Simulation summary

HSE06 hybrid DFT gives BaP2Se6Zn [No. 149] a unit cell volume of 291.0 Å³, a number of atoms in the cell of 10 and a volume per atom of 29.10 Å³.

HSE06 hybrid DFT gives Al2As4BGa [No. 160] a unit cell volume (hexagonal axes) of 494.6 Å³, a number of atoms in the cell of 24 and a volume per atom of 20.61 Å³.

r2SCAN meta-GGA predicts that HgNaTi [No. 25] has a unit cell volume of 1678 Å³ and a number of formula units Z of 24.

PET-OMat-S (machine-learned potential) predicts that TiCo [Pm-3m] has a unit cell volume (2 atoms) of 26.52 Å³ and a volume per atom of 13.26 Å³.

HSE06 hybrid DFT gives Ba2Bi2Pb [No. 36] a unit cell volume of 828.8 Å³ and a number of atoms in the cell of 20.

CHGNet 0.3.0 (machine-learned potential) predicts that B2 ErZn has a unit cell volume (Z = 1) of 44.21 Å³.

BEEF-vdW gives HHoSe [No. 187] (remark: not the ground state) a unit cell volume of 51.60 Å³ and a number of atoms in the cell of 3.

r2SCAN meta-GGA gives Al3Ru2 [No. 139] a unit cell volume (10 atoms) of 135.2 Å³.

r2SCAN meta-GGA predicts that AuGaSeTe [No. 123] has a unit cell volume of 89.77 Å³ and a number of atoms in the cell of 4.

r2SCAN meta-GGA gives CoMo4Ni3Rh8 [No. 8] a unit cell volume of 426.3 Å³ and a number of atoms in the cell of 32.

rev-vdW-DF2 predicts that Cu2Ga2S5 [No. 194] has a unit cell volume (Z = 2) of 336.7 Å³.

r2SCAN meta-GGA predicts that Ge2Si2TiV [No. 22] has a unit cell volume (24 atoms) of 339.3 Å³ and a volume per atom of 14.14 Å³.

r2SCAN meta-GGA gives SrCa2AsBr3 [P4/mmm] a unit cell volume of 221.5 Å³, a number of atoms in the cell of 7 and a volume per atom of 31.65 Å³.

optB88-vdW gives orthorhombic Sb2Se3 [No. 62] a unit cell volume of 585.7 Å³ and a number of formula units Z of 4.

DFT (PBE) predicts that F4Pb [No. 98] has a unit cell volume (40 atoms) of 1276 Å³ and a volume per atom of 31.90 Å³.

r2SCAN meta-GGA predicts that InTaV2 [No. 123] has a unit cell volume of 137.9 Å³ and a number of atoms in the cell of 8.

r2SCAN meta-GGA gives double perovskite La2O6RhZn a unit cell volume of 249.4 Å³ and a number of formula units Z of 2.

DFT (PBEsol) predicts that anatase-type O2Zr has a unit cell volume of 170.3 Å³ and a number of formula units Z of 4.

optB86b-vdW predicts that InKSe [No. 63] has a unit cell volume (Z = 4) of 345.3 Å³.

HSE06 hybrid DFT gives MgSn2S3 [I4/mmm] a unit cell volume of 280.6 Å³ and a number of atoms in the cell of 12.

MACE-MPA-0 (machine-learned potential) predicts that Rh [Fm-3m] has a unit cell volume (4 atoms) of 56.60 Å³ and a volume per atom of 14.15 Å³.

HSE06 hybrid DFT predicts that GeO8Sn3 [No. 154] has a unit cell volume (36 atoms) of 614.5 Å³ and a volume per atom of 17.07 Å³.

r2SCAN meta-GGA gives Cu2MgSiSe2S2 [C2] a unit cell volume (Z = 2) of 322.9 Å³.

r2SCAN meta-GGA predicts that GeTe2 [No. 164] has a unit cell volume of 82.79 Å³ and a number of formula units Z of 1.